First-principles data

At the r2SCAN+U+rVV10 level, Tl$_{2}$AgMnCl$_{6}$ (#87) shows an energy above hull of 11 meV/atom, a states at Fermi level of 0.12 per eV per atom, an unenhanced Sommerfeld coefficient of 2.7 mJ/(mol K²), a density of 5.25 g/cm³ and a formation energy with spin-orbit coupling of -1.113 eV/atom.

According to r2SCAN+rVV10, La$_{6}$Bi$_{2}$SbSe$_{3}$ (#12) has an energy above hull of 16 meV/atom, a cohesive energy of 5.26 eV/atom, a states at Fermi level of 0.46 per eV per atom, an unenhanced Sommerfeld coefficient of 13.2 mJ/(mol K²), a density of 6.99 g/cm³ and a formation energy with spin-orbit coupling of -1.808 eV/atom.

At the DFT (r2SCAN) level, FeCo$_{7}$ (#47) shows an energy above hull of 52 meV/atom, a cohesive energy of 4.72 eV/atom, a states at Fermi level of 0.57 per eV per atom, an unenhanced Sommerfeld coefficient of 10.72 mJ/(mol K²) and a density of 8.88 g/cm³.

According to DFT (r2SCAN), CePdSn (Pnma) has an energy above hull of 0.0 meV/atom, a cohesive energy of 4.71 eV/atom, a states at Fermi level of 0.84 per eV per atom, an unenhanced Sommerfeld coefficient of 5.91 mJ/(mol K²), a density of 8.51 g/cm³ and a formation energy with spin-orbit coupling of -0.928 eV/atom.

At the r2SCAN+rVV10 level, Ba2RhZnN (P21/m) shows an energy above hull of 92 meV/atom, a cohesive energy of 3.82 eV/atom, a states at Fermi level of 0.21 per eV per atom, an unenhanced Sommerfeld coefficient of 2.45 mJ/(mol K²) and a density of 5.89 g/cm³.

At the DFT (r2SCAN) level, Ti$_{5}$Co$_{4}$Zn (#123) shows an energy above hull of 15 meV/atom, a cohesive energy of 4.74 eV/atom, a states at Fermi level of 0.61 per eV per atom, an unenhanced Sommerfeld coefficient of 14.3 mJ/(mol K²) and a density of 6.53 g/cm³.

At the DFT (r2SCAN) level, Zr$_{4}$Fe (#87) shows an energy above hull of 85 meV/atom, a cohesive energy of 5.46 eV/atom, a states at Fermi level of 1.13 per eV per atom, an unenhanced Sommerfeld coefficient of 13.30 mJ/(mol K²) and a density of 6.81 g/cm³.

According to DFT (r2SCAN), La3Pd4 (Cmcm) has an energy above hull of 22 meV/atom, a cohesive energy of 4.87 eV/atom, a states at Fermi level of 0.64 per eV per atom, an unenhanced Sommerfeld coefficient of 10.57 mJ/(mol K²) and a density of 8.40 g/cm³.

At the DFT (r2SCAN) level, CaGaAl (P63mc) shows an energy above hull of 3 meV/atom, a cohesive energy of 3.32 eV/atom, a states at Fermi level of 0.11 per eV per atom, an unenhanced Sommerfeld coefficient of 0.75 mJ/(mol K²) and a density of 3.50 g/cm³.

According to DFT (r2SCAN), LiAu5 (Cmmm) has an energy above hull of 0.0 meV/atom, a cohesive energy of 3.36 eV/atom, a states at Fermi level of 0.25 per eV per atom, an unenhanced Sommerfeld coefficient of 3.54 mJ/(mol K²), a density of 16.38 g/cm³ and a formation energy with spin-orbit coupling of -0.252 eV/atom.

According to DFT (r2SCAN), Zr4Ti2C3S3 (C2/c) has an energy above hull of 36 meV/atom, a cohesive energy of 6.79 eV/atom, a states at Fermi level of 0.20 per eV per atom, an unenhanced Sommerfeld coefficient of 5.8 mJ/(mol K²) and a density of 5.63 g/cm³.

At the r2SCAN+rVV10 level, FrAmSe4 (P4/nbm) shows an energy above hull of 2 meV/atom, a states at Fermi level of 0.39 per eV per atom, an unenhanced Sommerfeld coefficient of 5.46 mJ/(mol K²), a density of 7.08 g/cm³ and a formation energy with spin-orbit coupling of -1.215 eV/atom.

At the DFT (r2SCAN) level, Zr2FeCu (P4/mmm) shows an energy above hull of 72 meV/atom, a cohesive energy of 5.08 eV/atom, a states at Fermi level of 0.82 per eV per atom, an unenhanced Sommerfeld coefficient of 7.72 mJ/(mol K²) and a density of 7.38 g/cm³.

At the DFT (r2SCAN) level, Ti$_{11}$Au$_{4}$Zn$_{9}$ (#65) shows an energy above hull of 63 meV/atom, a cohesive energy of 3.56 eV/atom, a states at Fermi level of 0.50 per eV per atom, an unenhanced Sommerfeld coefficient of 28.3 mJ/(mol K²), a density of 8.21 g/cm³ and a formation energy with spin-orbit coupling of -0.306 eV/atom.

According to DFT (r2SCAN), Mg$_{8}$Ag$_{2}$Sn (#44) has an energy above hull of 65 meV/atom, a cohesive energy of 2.16 eV/atom, a states at Fermi level of 0.31 per eV per atom, an unenhanced Sommerfeld coefficient of 8.0 mJ/(mol K²), a density of 3.77 g/cm³ and a formation energy with spin-orbit coupling of -0.101 eV/atom.

According to DFT (r2SCAN), CsSn$_{4}$O$_{8}$ (#87) has an energy above hull of 40 meV/atom, a cohesive energy of 4.58 eV/atom, a states at Fermi level of 0.09 per eV per atom, an unenhanced Sommerfeld coefficient of 2.9 mJ/(mol K²), a density of 6.39 g/cm³ and a formation energy with spin-orbit coupling of -1.771 eV/atom.

At the r2SCAN+U level, AmWO$_{4}$ (#15) shows an energy above hull of 20 meV/atom, a states at Fermi level of 0.12 per eV per atom, an unenhanced Sommerfeld coefficient of 1.68 mJ/(mol K²) and a density of 10.43 g/cm³.

At the r2SCAN+rVV10 level, In$_{3}$Te$_{4}$ (#215) shows an energy above hull of 90 meV/atom, a cohesive energy of 2.90 eV/atom, a states at Fermi level of 0.50 per eV per atom, an unenhanced Sommerfeld coefficient of 8.26 mJ/(mol K²), a density of 5.51 g/cm³ and a formation energy with spin-orbit coupling of -0.333 eV/atom.

According to DFT (r2SCAN), Cu2Au2Si (Fmm2) has an energy above hull of 58 meV/atom, a cohesive energy of 3.85 eV/atom, a states at Fermi level of 0.14 per eV per atom, an unenhanced Sommerfeld coefficient of 1.65 mJ/(mol K²), a density of 11.84 g/cm³ and a formation energy with spin-orbit coupling of -0.001 eV/atom.

At the DFT (r2SCAN) level, CeU$_{3}$Pu$_{2}$N$_{6}$ (#12) shows an energy above hull of 11 meV/atom, a cohesive energy of 6.21 eV/atom, a states at Fermi level of 0.61 per eV per atom, an unenhanced Sommerfeld coefficient of 17.3 mJ/(mol K²), a density of 13 g/cm³ and a formation energy with spin-orbit coupling of -1.612 eV/atom.

At the DFT (r2SCAN) level, Ba3GaGe3 (Imm2) shows an energy above hull of 12 meV/atom, a cohesive energy of 3.62 eV/atom, a states at Fermi level of 0.38 per eV per atom, an unenhanced Sommerfeld coefficient of 6.30 mJ/(mol K²) and a density of 5.39 g/cm³.

According to DFT (r2SCAN), Y$_{2}$NiCuC (#123) has an energy above hull of 57 meV/atom, a cohesive energy of 5.21 eV/atom, a states at Fermi level of 0.59 per eV per atom, an unenhanced Sommerfeld coefficient of 7.00 mJ/(mol K²) and a density of 5.87 g/cm³.

According to DFT (r2SCAN), Ag$_{3}$TiF$_{8}$ (#21) has an energy above hull of 73 meV/atom, a cohesive energy of 3.90 eV/atom, a states at Fermi level of 0.40 per eV per atom, an unenhanced Sommerfeld coefficient of 11.3 mJ/(mol K²) and a density of 4.21 g/cm³.

At the DFT (r2SCAN) level, Y$_{4}$PtZn (#216) shows an energy above hull of 26 meV/atom, a cohesive energy of 4.55 eV/atom, a states at Fermi level of 0.80 per eV per atom, an unenhanced Sommerfeld coefficient of 11.28 mJ/(mol K²), a density of 6.62 g/cm³ and a formation energy with spin-orbit coupling of -0.606 eV/atom.

According to DFT (r2SCAN), CrRh$_{5}$P (#123) has an energy above hull of 78 meV/atom, a cohesive energy of 5.24 eV/atom, a states at Fermi level of 0.79 per eV per atom, an unenhanced Sommerfeld coefficient of 13.02 mJ/(mol K²) and a density of 10.31 g/cm³.

According to DFT (r2SCAN), TaCoB$_{3}$ (#63) has an energy above hull of 25 meV/atom, a cohesive energy of 6.80 eV/atom, a states at Fermi level of 0.24 per eV per atom, an unenhanced Sommerfeld coefficient of 2.80 mJ/(mol K²), a density of 10.52 g/cm³ and a formation energy with spin-orbit coupling of -0.542 eV/atom.

At the DFT (r2SCAN) level, HfRu$_{3}$Ga$_{2}$ (#164) shows an energy above hull of 0.0 meV/atom, a cohesive energy of 5.74 eV/atom, a states at Fermi level of 0.59 per eV per atom, an unenhanced Sommerfeld coefficient of 8.28 mJ/(mol K²), a density of 11.8 g/cm³ and a formation energy with spin-orbit coupling of -0.585 eV/atom.

At the r2SCAN+rVV10 level, BaAg$_{2}$SnTe$_{4}$ (#23) shows an energy above hull of 35 meV/atom, a cohesive energy of 3.39 eV/atom, a states at Fermi level of 0.03 per eV per atom, an unenhanced Sommerfeld coefficient of 0.56 mJ/(mol K²), a density of 6.08 g/cm³ and a formation energy with spin-orbit coupling of -0.625 eV/atom.

According to DFT (r2SCAN), MoFeGaC (#164) has an energy above hull of 165 meV/atom, a cohesive energy of 5.17 eV/atom, a states at Fermi level of 0.44 per eV per atom, an unenhanced Sommerfeld coefficient of 4.12 mJ/(mol K²) and a density of 8.10 g/cm³.

At the DFT (r2SCAN) level, NiPtAl2 (P4/mmm) shows an energy above hull of 64 meV/atom, a cohesive energy of 5.21 eV/atom, a states at Fermi level of 0.36 per eV per atom, an unenhanced Sommerfeld coefficient of 3.36 mJ/(mol K²), a density of 9.77 g/cm³ and a formation energy with spin-orbit coupling of -0.812 eV/atom.

According to DFT (r2SCAN), Ti6Al2O (P-3m1) has an energy above hull of 0.0 meV/atom, a cohesive energy of 5.16 eV/atom, a states at Fermi level of 0.68 per eV per atom, an unenhanced Sommerfeld coefficient of 14.31 mJ/(mol K²) and a density of 4.39 g/cm³.

At the DFT (r2SCAN) level, YFeIr (#74) shows an energy above hull of 4 meV/atom, a cohesive energy of 5.89 eV/atom, a states at Fermi level of 0.55 per eV per atom, an unenhanced Sommerfeld coefficient of 3.93 mJ/(mol K²), a density of 10.77 g/cm³ and a formation energy with spin-orbit coupling of -0.588 eV/atom.